rhombohedral Zr2InN [R-3m]
functional: DFT (r2SCAN)
volume of the unit cell (hexagonal axes, 12 atoms): 209.7 Å³
volume per atom: 17.48 Å³

trigonal Mo2CrTaN4 [P-3m1]
functional: DFT-PBEsol
volume of the unit cell (8 atoms): 76.56 Å³
volume per atom: 9.570 Å³

HfZr4Se10 [R-3m]
functional: DFT (r2SCAN)
volume of the unit cell (hexagonal axes): 1008 Å³
number of formula units Z: 3
volume per atom: 22.41 Å³

monoclinic Li2CoInO4 [P2/c]
functional: r²SCAN+U
volume of the unit cell: 151.2 Å³
number of atoms in the cell: 16

TiCrAs [P-62m]
functional: MACE-MPA-0 (machine-learned potential)
volume of the unit cell (9 atoms): 127.1 Å³
volume per atom: 14.12 Å³

trigonal MoTi2Se3Te3 [P3m1]
functional: rev-vdW-DF2
volume of the unit cell (9 atoms): 212.6 Å³

orthorhombic CaGa2O4 [Pna21]
functional: r²SCAN+D3
volume of the unit cell: 719.0 Å³
number of atoms in the cell: 56

TiS3 [P21/m]
functional: DFT (r2SCAN)
volume of the unit cell: 154.2 Å³
number of atoms in the cell: 8
volume per atom: 19.28 Å³

AgSn4 [Ccce]
functional: WC
volume of the unit cell (20 atoms): 511.7 Å³

KNa2POS3 [Cm]
functional: DFT (r2SCAN)
volume of the unit cell (16 atoms): 351.6 Å³

NaWNF4 [Cc]
functional: DFT (r2SCAN)
volume of the unit cell (28 atoms): 422.2 Å³

tiemannite (HgSe)
functional: vdW-DF-cx
volume of the unit cell: 235.4 Å³
number of formula units Z: 4